According to DFT-r2SCAN, Nb$_2$Co$_2$Zn (P4/mbm, tetragonal) (remark: metallic, and in good metals electrons carry most of the heat) has a bulk over shear modulus of 2.23, a longitudinal sound speed of 5.69 km/s, a transverse sound speed of 3.02 km/s, a mean sound speed of 3.37 km/s, a Debye temperature of 414 K and a minimum lattice thermal conductivity of 1.1 W/(m K). According to DFT-r2SCAN, Zr4SiTe2 (I4/mcm) (remark: metallic, and in good metals electrons carry most of the heat) has a bulk over shear modulus of 1.71, a longitudinal sound speed of 4.72 km/s, a transverse sound speed of 2.70 km/s, a mean sound speed of 3.01 km/s, a Debye temperature of 317 K and a minimum lattice thermal conductivity of 0.71 W/(m K). At the DFT-r2SCAN level, Ta$_5$Nb (Cmmm, orthorhombic) (remark: metallic, and in good metals electrons carry most of the heat) shows a bulk over shear modulus of 3.21, a longitudinal sound speed of 4.28 km/s, a transverse sound speed of 2.01 km/s, a mean sound speed of 2.26 km/s, a Debye temperature of 257 K and a minimum lattice thermal conductivity of 0.67 W/(m K). At the DFT-r2SCAN level, Li3TaO4 (P2/c) shows a bulk over shear modulus of 1.65, a longitudinal sound speed of 5.56 km/s, a transverse sound speed of 3.22 km/s, a mean sound speed of 3.58 km/s, a Debye temperature of 506 K and a minimum lattice thermal conductivity of 1.5 W/(m K). According to DFT-r2SCAN, Rb$_2$HgF$_5$ (C2/c, monoclinic) has a bulk over shear modulus of 3.72, a longitudinal sound speed of 2.95 km/s, a transverse sound speed of 1.31 km/s, a mean sound speed of 1.48 km/s, a Debye temperature of 161 K and a minimum lattice thermal conductivity of 0.41 W/(m K). According to DFT-r2SCAN, ZrFeP (P4/nmm) (remark: metallic, and in good metals electrons carry most of the heat) has a bulk over shear modulus of 1.71, a longitudinal sound speed of 6.67 km/s, a transverse sound speed of 3.82 km/s, a mean sound speed of 4.24 km/s, a Debye temperature of 515 K and a minimum lattice thermal conductivity of 1.3 W/(m K). According to DFT-r2SCAN, Ca$_2$Ni$_4$InAs$_3$ (P-4m2, tetragonal) (remark: metallic, and in good metals electrons carry most of the heat) has a bulk over shear modulus of 2.52, a longitudinal sound speed of 4.96 km/s, a transverse sound speed of 2.53 km/s, a mean sound speed of 2.83 km/s, a Debye temperature of 329 K and a minimum lattice thermal conductivity of 0.85 W/(m K). At the DFT-r2SCAN level, ErS$_2$ (P4/nmm, tetragonal) (remark: metallic, and in good metals electrons carry most of the heat) shows a bulk over shear modulus of 2.05, a longitudinal sound speed of 5.02 km/s, a transverse sound speed of 2.73 km/s, a mean sound speed of 3.04 km/s, a Debye temperature of 339 K and a minimum lattice thermal conductivity of 0.81 W/(m K). According to r2SCAN+rVV10, Ca$_5$MnSe$_6$ (C2/m, monoclinic) has a bulk over shear modulus of 1.55, a longitudinal sound speed of 5.08 km/s, a transverse sound speed of 2.99 km/s, a mean sound speed of 3.32 km/s, a Debye temperature of 339 K and a minimum lattice thermal conductivity of 0.72 W/(m K). At the r2SCAN+rVV10 level, Cr2TiTe6 (C2/m) (remark: metallic, and in good metals electrons carry most of the heat) shows a bulk over shear modulus of 2.59, a longitudinal sound speed of 2.82 km/s, a transverse sound speed of 1.43 km/s, a mean sound speed of 1.60 km/s, a Debye temperature of 158 K and a minimum lattice thermal conductivity of 0.35 W/(m K). At the DFT-r2SCAN level, Sc$_5$Ru$_6$Sn (Cmmm, orthorhombic) (remark: metallic, and in good metals electrons carry most of the heat) shows a bulk over shear modulus of 2.35, a longitudinal sound speed of 5.59 km/s, a transverse sound speed of 2.91 km/s, a mean sound speed of 3.26 km/s, a Debye temperature of 383 K and a minimum lattice thermal conductivity of 0.99 W/(m K). At the DFT-r2SCAN level, AgCu$_3$O$_2$ (R-3m, rhombohedral) shows a bulk over shear modulus of 9.00, a longitudinal sound speed of 3.87 km/s, a transverse sound speed of 1.20 km/s, a mean sound speed of 1.37 km/s, a Debye temperature of 169 K and a minimum lattice thermal conductivity of 0.60 W/(m K). At the DFT-r2SCAN level, Sr$_2$Cu$_4$SnAs$_3$ (P-4m2, tetragonal) (remark: metallic, and in good metals electrons carry most of the heat) shows a bulk over shear modulus of 2.12, a longitudinal sound speed of 4.39 km/s, a transverse sound speed of 2.36 km/s, a mean sound speed of 2.64 km/s, a Debye temperature of 292 K and a minimum lattice thermal conductivity of 0.70 W/(m K). According to DFT-r2SCAN, La2Ni3ZnSi4 (P-4m2) (remark: metallic, and in good metals electrons carry most of the heat) has a bulk over shear modulus of 1.69, a longitudinal sound speed of 5.88 km/s, a transverse sound speed of 3.38 km/s, a mean sound speed of 3.75 km/s, a Debye temperature of 439 K and a minimum lattice thermal conductivity of 1.1 W/(m K). At the DFT-r2SCAN level, La$_2$Rh$_4$SnAs$_3$ (P-4m2, tetragonal) (remark: metallic, and in good metals electrons carry most of the heat) shows a bulk over shear modulus of 3.52, a longitudinal sound speed of 4.60 km/s, a transverse sound speed of 2.09 km/s, a mean sound speed of 2.35 km/s, a Debye temperature of 261 K and a minimum lattice thermal conductivity of 0.68 W/(m K). At the DFT-r2SCAN level, La$_3$Pd$_6$Ga$_2$ (Im-3m, cubic) (remark: metallic, and in good metals electrons carry most of the heat) shows a bulk over shear modulus of 2.06, a longitudinal sound speed of 3.81 km/s, a transverse sound speed of 2.07 km/s, a mean sound speed of 2.31 km/s, a Debye temperature of 252 K and a minimum lattice thermal conductivity of 0.59 W/(m K). At the DFT-r2SCAN level, RuRhPd$_2$ (R3m, rhombohedral) (remark: metallic, and in good metals electrons carry most of the heat) shows a bulk over shear modulus of 2.78, a longitudinal sound speed of 5.33 km/s, a transverse sound speed of 2.63 km/s, a mean sound speed of 2.95 km/s, a Debye temperature of 362 K and a minimum lattice thermal conductivity of 1.0 W/(m K). According to DFT-r2SCAN, ScMgCu$_2$Ga$_2$ (P-3m1, trigonal) (remark: metallic, and in good metals electrons carry most of the heat) has a bulk over shear modulus of 1.64, a longitudinal sound speed of 5.12 km/s, a transverse sound speed of 2.97 km/s, a mean sound speed of 3.29 km/s, a Debye temperature of 389 K and a minimum lattice thermal conductivity of 0.97 W/(m K). At the DFT-r2SCAN level, Ba$_3$Zn$_2$Ga$_3$ (C2/m, monoclinic) (remark: metallic, and in good metals electrons carry most of the heat) shows a bulk over shear modulus of 1.78, a longitudinal sound speed of 3.26 km/s, a transverse sound speed of 1.84 km/s, a mean sound speed of 2.05 km/s, a Debye temperature of 197 K and a minimum lattice thermal conductivity of 0.40 W/(m K). At the r2SCAN+rVV10 level, AuInS$_2$ (Pccm, orthorhombic) shows a bulk over shear modulus of 1.88, a longitudinal sound speed of 2.79 km/s, a transverse sound speed of 1.56 km/s, a mean sound speed of 1.73 km/s, a Debye temperature of 180 K and a minimum lattice thermal conductivity of 0.40 W/(m K). At the DFT-r2SCAN level, Mn$_2$TiGe (Fm-3m, cubic) (remark: metallic, and in good metals electrons carry most of the heat) shows a bulk over shear modulus of 1.79, a longitudinal sound speed of 4.93 km/s, a transverse sound speed of 2.79 km/s, a mean sound speed of 3.10 km/s, a Debye temperature of 383 K and a minimum lattice thermal conductivity of 1.0 W/(m K). According to DFT-r2SCAN, Ti$_2$CuAl$_3$ (R-3m, rhombohedral) (remark: metallic, and in good metals electrons carry most of the heat) has a bulk over shear modulus of 1.36, a longitudinal sound speed of 7.57 km/s, a transverse sound speed of 4.61 km/s, a mean sound speed of 5.09 km/s, a Debye temperature of 613 K and a minimum lattice thermal conductivity of 1.5 W/(m K). At the r2SCAN+rVV10 level, antifluorite Rb$_2$S shows a bulk over shear modulus of 2.49, a longitudinal sound speed of 3.12 km/s, a transverse sound speed of 1.60 km/s, a mean sound speed of 1.79 km/s, a Debye temperature of 158 K and a minimum lattice thermal conductivity of 0.31 W/(m K). According to DFT-r2SCAN, CaAgAl (Imma) (remark: metallic, and in good metals electrons carry most of the heat) has a bulk over shear modulus of 1.65, a longitudinal sound speed of 5.01 km/s, a transverse sound speed of 2.90 km/s, a mean sound speed of 3.22 km/s, a Debye temperature of 347 K and a minimum lattice thermal conductivity of 0.79 W/(m K).